{"formula": "orthorhombic tungsten molybdenum oxide (WMoO6)", "sg": "Cmm2", "xc": "PET-OMAD-S (machine-learned potential)", "unit cell volume [Å³]": 446.9, "number of atoms in the cell": 32, "volume per atom [Å³]": 13.97}
{"formula": "orthorhombic Sn2OFI", "sg": "Cmme", "xc": "PBEsol", "unit cell volume [Å³]": 428.8, "number of atoms in the cell": 20}
{"formula": "orthorhombic Ti-W compound TiW", "sg": "Cmmm", "xc": "PET-MAD-S 1.6 (machine-learned potential)", "volume of the unit cell (Z = 2) [Å³]": 64.51}
{"formula": "tetragonal tungsten molybdenum silicide (WMoSi2)", "sg": "P4mm", "xc": "HSE06", "volume of the conventional unit cell [Å³]": 55.39, "number of formula units Z": 1, "volume per atom [Å³]": 13.85}
{"formula": "L1₂-ordered Pt3Ag", "xc": "LAK", "volume of the conventional unit cell [Å³]": 66.53, "number of atoms in the cell": 4}
{"formula": "triclinic bismuth nickel sulfide (Bi2NiS5)", "sg": "P-1", "xc": "r2SCAN+rVV10", "unit cell volume [Å³]": 1459, "number of atoms in the cell": 64}
{"formula": "rhombohedral In-Ga-Bi compound In4GaBi5", "sg": "R3m", "xc": "PET-MAD-S 1.6 (machine-learned potential)", "volume of the conventional unit cell (hexagonal axes, 30 atoms) [Å³]": 1113}
{"formula": "hexagonal B9C2N9", "sg": "P-6m2", "xc": "r2SCAN+rVV10", "volume of the conventional unit cell (Z = 1) [Å³]": 176.0}
{"formula": "cubic scandium mercury oxide (Sc3HgO)", "sg": "Pm-3m", "xc": "r2SCAN", "unit cell volume (5 atoms) [Å³]": 85.00}
{"formula": "trigonal Al4PAs3", "sg": "P3m1", "xc": "HSE06", "volume of the unit cell [Å³]": 178.5, "number of atoms in the cell": 8}
{"formula": "tetragonal lutetium scandium aluminum oxide (Lu2ScAlO6)", "sg": "P4/mmm", "xc": "PBEsol", "cell volume V [Å³]": 109.3, "number of formula units Z": 1}
{"formula": "tetragonal magnesium zinc phosphide (MgZn5P)", "sg": "P4/mmm", "xc": "PET-OMat-S (machine-learned potential)", "conventional cell volume (7 atoms) [Å³]": 118.6}